DFT results

1. ordered ZnTe$_{0.25}$Se$_{0.75}$ in Cm: Stillinger-Weber (force field) unit-cell volume (16 atoms) 507.6 Å³, volume per atom 31.72 Å³
2. HfZr$_{2}$Ga$_{9}$ in P4/mmm: r2SCAN volume of the unit cell (12 atoms) 204.1 Å³, volume per atom 17.01 Å³
3. VPdGeSi in Pmn2$_{1}$: HISS cell volume V (Z = 2) 115.3 Å³
4. Zr2Nb4C3Sb3 in C2/c: r2SCAN cell volume V (48 atoms) 798.2 Å³, volume per atom 16.63 Å³